Computed values

Formula  Symmetry  Theory  Heat capacity at constant volume (50 K) [J/(mol K)]  Heat capacity at constant volume (100 K) [J/(mol K)]  Heat capacity at constant volume (200 K) [J/(mol K)]  Heat capacity at constant volume (298 K) [J/(mol K)]  Heat capacity at constant volume (600 K) [J/(mol K)]  Heat capacity at constant volume (1000 K) [J/(mol K)]
hafnium molybdenum phosphide (HfMoP)  No. 189  DFT (r2SCAN)  13.5  36.6  59.1  66.9  72.6  74.1
tantalum selenide (Ta$_{3}$Se$_{4}$)  No. 176  DFT (r2SCAN)  49.7  113.4  154.7  165.2  172.2  173.6